First-principles data

r2SCAN meta-GGA gives the (010) surface of Nb2O5 (P1) (ending in O (out of NbO) over Nb (out of NbO2), 2 O (out of NbO2), Nb (out of NbO) and 2 O, from the bulk band edges) a CBM depth below vacuum of 4.2 eV. Experimentally, Nb2O5 (phase not stated) has a surface electron affinity of 4.25 eV (from conduction band minimum versus vacuum).
r2SCAN+rVV10 predicts that Cs$_3$S$_8$Sc$_3$Sn (R$\bar{3}$m) has an effective mass of conduction electrons within the a–b plane of 0.25 m_0 and an electron mass parallel to the c-axis of 1.6 m_0.
r2SCAN shifted to the HSE06 gap gives CrLa$_2$S$_6$Sc (P2$_1$/c) a long-wavelength refractive index of 2.75, a high-frequency dielectric constant ε$_∞$ of 7.54, a refractive index at 589 nm of 3.13, an optical anisotropy Δn in the long-wavelength limit of 0.068, a 589 nm birefringence of 0.182 and an optical absorption edge at 1 μm⁻¹ (direct transitions only) of 2.18 eV.
r2SCAN meta-GGA gives F$_2$O$_2$SnZn (Pmma) a modulus of rigidity (G) of 62 GPa and a Young's modulus of 165 GPa.
r2SCAN+rVV10 predicts that Ga$_2$Se$_5$Sn$_2$ (Pna2$_1$) has a ΔH$_f$ of -0.6 eV atom⁻¹.
HSE06 hybrid DFT gives Na$_2$SrP$_2$S$_6$·8H$_2$O (C2/c) a calculated monolayer band gap of 4.27 eV.
r2SCAN meta-GGA predicts that Al$_6$CrO$_{16}$Sr$_4$ (I$\bar{4}$m2) has an ordinary index of refraction n$_o$ (E ⊥ c) of 1.623 and a refractive index for light polarized along the c axis of 1.628.
r2SCAN+rVV10 gives the (001) surface plane of B$_2$Ir$_2$Rb (I4/mmm) a work function of 1.6 eV.
r2SCAN meta-GGA predicts that LaMg$_6$Y$_5$ (Cmmm) has a ΔH$_f$ of -0.1 eV atom⁻¹.
r2SCAN+rVV10 predicts that KAm2Cl8 (P-1) has a magnetization M of 1.0 μ_B/atom.
r2SCAN meta-GGA predicts that the point defect $\mathrm{Vac_{Ag}}^{×}$ in AgAu (P$\bar{3}$m1) (36-atom supercell) (remark: doubtful) has a D(E) averaged from about 0.4 eV below to about 0.4 eV above E$_F$ of 0.316 states/eV per atom.
r2SCAN meta-GGA gives Y2NiGaGe5 (Amm2) a width of the hyperbolic region of 0.00 eV and an interband ε$_2$ averaged over 800–2500 nm of 39.
r2SCANh gives HgZn2Se3 (Cc) (remark: without LO-TO splitting) a maximum zone-center phonon frequency (no LO-TO splitting) of 221 cm-1.
r2SCAN meta-GGA gives Ba2Au6InGe (C2/m) an unscreened Drude ħω_p of 3.72 eV, a smallest principal Drude plasma energy ħω_p of 2.77 eV, a lowest plasmon energy of 9.22 eV, a plasmonic FOM (−Re ε/Im ε) at 633 nm of 0.57, a solar energy absorption of an opaque layer of 35 % and a luminous transmittance T$_{lum}$ for a 10 nm thin film of 33 %.
MACE-MPA-0 (machine-learned potential) gives ordered AlP$_{0.5}$Sb$_{0.5}$ (R3m) (uniaxially strained by +1.5% along [0001]) a mean atomic volume of 25 Å³/atom.
r2SCAN meta-GGA gives Co$_5$P$_3$Tb (Pnma) a ΔH$_f$ of -0.8 eV atom⁻¹.
r2SCAN meta-GGA predicts that CuMgSe$_3$Y (P2$_1$/m) has a hole effective mass along the b axis of 0.34 m_0 and an effective hole mass along a direction 2° from the a axis of 3.5 m_0.
r2SCAN+SOC gives Ba$_3$S$_4$Sn (Pmm2) (under 2 GPa) a calculated direct band gap of 1.193 eV.
r2SCAN meta-GGA predicts that N$_8$Ti$_3$Y$_5$ (R$\bar{3}$m) has a ΔH$_f$ of -1.8 eV atom⁻¹.
r2SCAN + spin-orbit coupling predicts that AlAs$_3$Sr$_3$ (Cmce) (remark: The undoped crystal's own electrons and holes change the coefficient by 10 μV/K or more up to 10¹⁸ per cm³ at 900 K, and the second set's often at heavier doping and lower temperature too. Those values hang on the gap, and on giving electrons and holes the same relaxation time. r2SCAN usually makes a gap too narrow. HSE06 gives these bands a gap of 1.52 eV) has an intrinsic carrier density at 600 K of 3.8e+14 cm⁻³ and an intrinsic carrier density at 900 K of 5.2e+16 cm⁻³.
r2SCAN+U predicts that Ca$_3$Cd$_3$CoO$_8$ (R$\bar{3}$m) has an average electron effective mass of 1.60 m_0.
r2SCAN meta-GGA gives ordered Hf$_{0.125}$Ti$_{0.875}$N (Fm$\bar{3}$m) a Hf 5d contribution to N(E$_F$) in states per eV per Hf atom of 0.28, a Ti 3d contribution to N(E$_F$) in states per eV per Ti atom of 0.80 and a N 2p contribution to N(E$_F$) in states per eV per N atom of 0.11.
r2SCAN+D3(BJ) gives C6H12AgN2O8 (P-1) (+2.4% biaxial strain parallel to (001), zero out-of-plane strain) a calculated band-gap energy of 0.0 eV.
RPA+ on r2SCAN's orbitals predicts that Ge hopping between interstitial positions in α-quartz silica (charge state +2) (remark: this method missed its lab check) has a [0 0 1] migration barrier of 0.15 eV.